Ti4CoNi [F-43m, No. 216] by r2SCAN → unit cell volume 1407 Å³, number of formula units Z 16
Eu3Sc4O9 [R3, No. 146] by r2SCAN → unit cell volume (hexagonal axes, 48 atoms) 649.4 Å³, volume per atom 13.53 Å³
Sm2Co2Ga [Immm] by PBEsol → volume of the unit cell 182.4 Å³, number of atoms in the cell 10
RaCeO3 [Pm-3m, No. 221] by r2SCAN → volume of the conventional unit cell 89.60 Å³, number of formula units Z 1
Ta3Nb2VN6 [P-6, No. 174] by PBE → volume of the conventional unit cell 134.4 Å³, number of atoms in the cell 12
LaPd5 [F-43m, No. 216] by r2SCAN → unit cell volume 432.4 Å³, number of atoms in the cell 24
Sr2InSi [Amm2, No. 38] by PBEsol → volume of the conventional unit cell (8 atoms) 247.8 Å³
Ga7Al [Fm-3m, No. 225] by PBEsol → unit cell volume 559.7 Å³, number of formula units Z 4
HgZnBiBr [P3m1, No. 156] by PBE → unit cell volume (4 atoms) 141.7 Å³
ordered Zr0.5Ti0.5O2 [P-4m2, No. 115] by PBE → unit-cell volume (6 atoms) 65.49 Å³
chromium ditelluride [Pnnm, No. 58] by r2SCAN → unit cell volume (Z = 2) 153.0 Å³
ordered Si0.5Sn0.5 [Iba2, No. 45] by HSE06 → unit cell volume (16 atoms) 390.5 Å³, volume per atom 24.41 Å³
CuAgHPS4 [P1, No. 1] by PET-OMat-S (machine-learned potential) → volume of the conventional unit cell (Z = 1) 151.5 Å³
ZnGe2SiTe2 [R3m] by LDA → conventional cell volume (hexagonal axes, Z = 3) 456.1 Å³
scheelite-type zirconium(IV) silicate by PBEsol → volume of the unit cell (24 atoms) 234.6 Å³
IrGa [Pnma, No. 62] by HISS → unit cell volume 116.7 Å³, number of atoms in the cell 8
ZrPbTeSe6 [Cm, No. 8] by MACE-MPA-0 (machine-learned potential) → volume of the conventional unit cell 536.3 Å³, number of formula units Z 2
Fe3Al2Ga [P-3m1, No. 164] by LDA → volume of the unit cell 67.05 Å³, number of atoms in the cell 6, volume per atom 11.18 Å³
Y4GeSe8 [F-43m] by r2SCAN+rVV10 → unit cell volume (52 atoms) 1480 Å³, volume per atom 28.46 Å³
La2Ir2Sn [C2/c, No. 15] by r2SCAN → cell volume V 474.8 Å³, number of formula units Z 4
Ga2AlInAs2BiSb [Pm, No. 6] by PBE+D3 → unit cell volume (8 atoms) 228.4 Å³
HfSnO4 [P-42_1m, No. 113] by r2SCAN → volume of the unit cell 147.6 Å³, number of atoms in the cell 12
Nb2CS MAX phase by r2SCAN → cell volume 106.7 Å³, number of atoms in the cell 8
body-centered cubic vanadium metal by PET-OMat-S (machine-learned potential) → cell volume 26.87 Å³, number of atoms in the cell 2
Fr2AsP2 [Fmmm, No. 69] by HSE06 → unit cell volume (Z = 8) 1594 Å³
HgB2O3F2 [C2] by r2SCAN+rVV10 → volume of the unit cell (Z = 2) 149.8 Å³
YN [P63/mmc] by HSE06 → volume of the conventional unit cell 57.60 Å³, number of atoms in the cell 4, volume per atom 14.40 Å³
Co3NiGeSi3 [R3, No. 146] by SevenNet-l3i5 (machine-learned potential) → cell volume V (hexagonal axes) 273.3 Å³, number of formula units Z 3, volume per atom 11.39 Å³
D019 Co3Mo [P6_3/mmc, No. 194] by EAM (force field) → cell volume 97.70 Å³, number of formula units Z 2
IrPtNi6Si8 [Pm, No. 6] by GFN1-xTB (tight binding) (remark: doubtful: it relaxed to a cell whose proportions differ from the given one's by over 8%) → unit-cell volume (Z = 1) 230.6 Å³
Ni2In-type Mg2Sn [P63/mmc] by PBEsol → volume of the unit cell 140.4 Å³, number of atoms in the cell 6
Ag4Au2TaNbSe8 [P-4m2, No. 115] by PBEsol → unit cell volume 445.7 Å³, number of formula units Z 1